DFT results

formula  symmetry  system  expt.  method  remark  result
phosphorene/W0.5Mo0.5Se2 van der Waals heterostructure  -  -  -  r²SCAN+rVV10 with HSE06 band edges  -  conduction band discontinuity ΔE_c (positive if higher in phosphorene) -0.128 eV
Na2CuIrF7  Imma  -  -  r2SCAN  -  magnetic moment 0.0 μ_B/atom
film of AgGaSe2(101) on AgI(110)  -  -  -  r²SCAN+rVV10 with HSE06 band edges  -  valence band discontinuity ΔE_v (positive if higher in AgGaSe2) -0.14 eV; conduction band discontinuity ΔE_c (positive if higher in AgGaSe2) -1.02 eV
CaO2  C2/c  at 300 K  -  r2SCAN  -  lattice thermal conductivity κ_L of an individual 100 nm crystallite along the a axis 11 W m⁻¹ K⁻¹; single-grain lattice thermal conductivity κ_l (b axis, 100 nm grain) 11 W m⁻¹ K⁻¹; phonon thermal conductivity in the c direction inside one 100 nm grain 9.2 W m⁻¹ K⁻¹
CePt2Zn3  P6/mmm  -3% biaxial strain in the (0001) plane  -  r2SCAN  -  average DOS within approximately ±0.2 eV of the Fermi level 1.115 states/eV per atom; spin polarization near the Fermi level 52.79 %; largest atomic spin magnetic moment 0.491 μB
CaBi2SnO6  R3  chlorine atom occupying an oxygen lattice site (Cl(O)) (4-fold site), 1 in 18  -  r2SCAN  -  theoretical largest spacing between adjacent energy levels near the Fermi level 2.235 eV; theoretical E_gap (HOMO-LUMO) 0.000 eV
hexagonal YMnO3  P63cm  on the r2SCAN+U structure  optical gap 1.28 eV (hexagonal, single crystal, 298 K, absorption edge)  PBE0  -  theoretical band gap 3.4 eV
Ca2Pd3O8  R-3m  -  -  r²SCAN shifted to the HSE06 gap  -  RI (long-wavelength limit) 2.39; clamped-ion dielectric permittivity ε(∞) 5.71; refractive index at 589 nm 2.53; birefringence Δn at long wavelengths 0.229; birefringence at 589 nm 0.256; constringence 12
Cu2GeSe3  Cc  interstitial copper (Cu(i)), in the growth that favours it most  -  r²SCAN with HSE06 band edges  -  defect formation energy at mid-gap 1.04 eV
TiCoNi2  P4/mmm  -  -  r2SCAN  -  ε_2 at 0.5 eV excluding the intraband (Drude) term 22; ε_2 at 0.75 eV excluding the intraband (Drude) term 23; ε_2 at 1 eV excluding the intraband (Drude) term 25; ε_2 at 1.25 eV excluding the intraband (Drude) term 33; ε_2 at 1.5 eV excluding the intraband (Drude) term 40; ε_2 at 2 eV excluding the intraband (Drude) term 59
TiRe4Si5  Cmmm  -  -  r2SCAN  -  volume per atom 13 Å^3/atom
Ti-terminated 312 MAX-type Ti3SiC2(0001) covered by Pb(001)  -  -  -  r²SCAN+rVV10  -  work of separation (WoS) 2.54 J/m²; adhesion work (no more than twice the surface energy of the metal) 0.93 J/m²; Young contact angle θ_Y 0 °; interlayer distance at the interface 2.41 Å
Li3AuSe2  Ibam  -  -  r²SCAN + spin-orbit coupling  -  r²SCAN bandgap including SOC 2.32 eV
NiZr2Se6  C2/m  -  -  r²SCAN+rVV10  -  ε_2 at 3 eV excluding the intraband (Drude) term 7.7; ε_2 at 5 eV excluding the intraband (Drude) term 8.5
LaCuAuGe2  I-4m2  -  -  vdW-DF3-opt1  -  formation energy -0.6 eV per atom
BiIrS2  P3m1  -  -  HSE06  -  theoretical band gap 0.0 eV
BaSrZnWO6  F-43m  -  -  r2SCAN  -  shear modulus μ 67.5 GPa; elastic modulus (E) 176 GPa; Poisson's ratio ν 0.30; ρ_calc 7.29 g/cm^3; bulk modulus −V(∂P/∂V) 148 GPa; universal anisotropy 0.43
Te2O5  P21  at 600 K  -  r2SCAN  -  lattice thermal conductivity along the a axis 3.3 W m⁻¹ K⁻¹; lattice thermal conductivity along the b axis 4.1 W m⁻¹ K⁻¹; lattice thermal conductivity along the c axis 1.8 W m⁻¹ K⁻¹
film of Sb2Se3(101) on KPrO2(10-14)  -  -  -  r²SCAN+rVV10 with HSE06 band edges  4f levels left out  valence band discontinuity ΔE_v (positive if higher in Sb2Se3) 0.87 eV; conduction band discontinuity ΔE_c (positive if higher in Sb2Se3) -2.81 eV
Ti4GeB2P  P-6m2  -  -  PBEsol+DMFT  -  theoretical band gap 0.0 eV
Ti2Ni2IrPtAl2  P-4m2  -  -  r2SCAN  -  density of states at the Fermi level with spin-orbit coupling 0.68 per eV per atom; spin-orbit-corrected cohesive energy E_coh 5.49 eV per atom
Am3Si6N11  P4bm  -  -  r2SCAN  -  magnetization 0.86 T
CoB  Pnma  -  -  TM  doubtful: it includes the strain energy of another functional's geometry  ΔE relative to Cmcm -23.52 meV/atom
Hf2VSe4Te2  C2/m  at 1.5 GPa  -  rev-vdW-DF2  -  magnetic moment 0.2 μ_B/atom